DFT results

[r²SCAN+rVV10] (101) In4Bi2S9 surface (space group P21/m), terminated by Bi over S: surface energy per unit area = 0.40 J/m2
[r²SCAN with HSE06 band edges] IGZO (ZnInGaO4) (space group Cmcm), fluorine atom occupying an oxygen lattice site (F_O), frac. coords [0, 0.24, 0.51], Wyckoff symbol 8f: donor level (+/0) above Ev = 2.72 eV, donor level (+/0) below Ec = 0.02 eV
[r²SCAN] GaAg9S6 (space group P1): average Bader volume of Ag = 18.8 Å³, average Bader volume of Ga = 11.9 Å³, average Bader volume of S = 22.3 Å³
[HSE06] Cs2TlInCl6 (space group Fm-3m): calculated energy band gap = 3.24 eV
[SevenNet-l3i5 (machine-learned potential)] CdPbBaO2Br2 (space group Cm): lowest optical phonon frequency at Γ (imaginary shown as negative) = 47.56 cm^-1
[r²SCAN shifted to the HSE06 gap + SOC] TlBiMgBr6 (space group P-31c): static refractive index n(0) = 2.14, electronic contribution to the dielectric constant = 4.57, n at 589 nm = 2.31, double refraction at long wavelengths = 0.039, double refraction for 589 nm light = 0.048, optical absorption edge at 1 μm⁻¹ (direct transitions only) = 2.68 eV
[r²SCAN] aluminum orthoarsenate (AlAsO4) (space group I41md): ρ = 5.12 g/cm^3, cohesion energy = 5.12 eV per atom [experiment: AlAsO4 (alarsite, P3121): density = 3.32 g/cm³]
[r²SCAN] Na3Tb2BiS6 (space group C2/m) (remark: 4f levels left out): E_hull = 0.0 meV per atom, ρ = 4.70 g/cm^3, ΔHf (incl. SOC) = -1.694 eV per atom
[rVV10] ordered Hf0.5Zr0.5Se1.5Te0.5 (space group P3m1), -2.25% axial strain in the [1-100] direction: lowest optical phonon frequency at Γ (imaginary shown as negative) = 21.92 cm^-1
[the study of a defect (r²SCAN+rVV10, against HSE06's band edges)] Bi2MgCdZnI12 (space group P312), Pb on Bi's site: E_f(defect) at EF = (EV + EC)/2 for the most favorable chemical potentials = 0.54 eV
[r²SCAN] BaRhCu2 (space group R3m) (remark: doubtful: two programs disagree under PBEsol): cell parameter along the c axis = 16.20 Å
[r²SCAN] Ti2TaNbNi2Al10 (space group I4/mmm): formation enthalpy = -0.31 eV per atom
[r²SCAN] Mn4CaS8 (space group R-3m): magnetization M = 0.35 μ_B/atom
[LDA] TiTaNi2Al4 (space group Pmm2) (remark: doubtful: it includes the strain energy of another functional's geometry): formation enthalpy = -0.32 eV per atom
[MACE-MPA-0 (machine-learned potential)] Cr3VS6 (space group R-3) (remark: not the ground state): formation enthalpy = -0.76 eV per atom
[r²SCAN+rVV10] La3PtSi3 (space group Imm2): magnetization M = 0.00 μ_B/atom
[r²SCAN+rVV10] C5H2BrI2N (space group Pnma): nearest-neighbour C–H distance = 1.08 Å, nearest-neighbour C–N distance = 1.33 Å, shortest C–C distance = 1.39 Å, nearest-neighbour C–Br distance = 1.88 Å, nearest-neighbour C–I distance = 2.09 Å
[r²SCAN+rVV10] TlRbS2 (space group I4/mcm): electron occupation of the 4p subshell per rubidium atom = 6.0, band center ε_4p − E_VBM of occupied Rb states = -10.04 eV, electron occupation of the 6s subshell per thallium atom = 1.2, band center ε_6s − E_VBM of occupied Tl states = -5.89 eV, electron occupation of the 6p subshell per thallium atom = 1.5, electron occupation of the 3p subshell per sulfur atom = 4.8
[PET-OMat-S+D3(BJ) (machine-learned potential)] In2Zn3Se6 (space group R3): elastic tensor component C44 = 17.20 GPa, isotropic Poisson ratio (VRH) = 0.283, longitudinal sound speed in the polycrystalline material = 3.636 km s⁻¹, transverse elastic wave velocity in the polycrystal = 2.000 km s⁻¹, Debye temperature from elastic constants = 226.2 K
[r²SCAN+rVV10] Bi4GaIn6 (space group P-6m2): N(EF) = 0.44 per eV per atom
[r²SCAN+rVV10, for the best-conducting or the mean polarisation] zirconium(III) nitride (ZrN) (space group P63/mmc): ħω_p of the lowest plasmon (most conductive polarisation or polarisation average) = 3.03 eV
[r²SCAN+U and HSE06] TaV2O6 (space group P1): largest ωLO among the polar modes = 918 cm^-1
[r²SCAN shifted to the HSE06 gap] EuAsO2Br (space group P21/m): calculated absorption edge offset above Eg = 0.03 eV, optical absorption edge at 10 μm⁻¹ (direct transitions only) = 2.56 eV, direct-transition absorption coefficient α(589 nm) = 0.00 per μm, ideal solar cell efficiency η (thickness L = 0.5 μm, direct absorption) = 13.4 %
[MS-PBEl] AlCl2Br (space group C2/m): calculated minimum direct energy gap = 5.561 eV